First-principles data

Calculations on Cs₃As₅O₉ [P31m] with DFT-r2SCAN yield a largest electronic linear electro-optic coefficient r^el of 0.75 pm/V.
With DFT-r2SCAN, we obtain for γ-tristrontium tungstate a largest electronic linear electro-optic coefficient r^el of 0.24 pm/V.